DFT results

Al in place of Si at the interface of TiN(111) on 4H-SiC(0001), 3.05×10¹⁴ per cm²
functional: HSE06
remark: the Fermi level reaches a band edge; an idealized interface; the same calculation in r2SCAN failed its lab check on Si and Ge
change in n-type Schottky barrier height (doped − undoped): 1.35 eV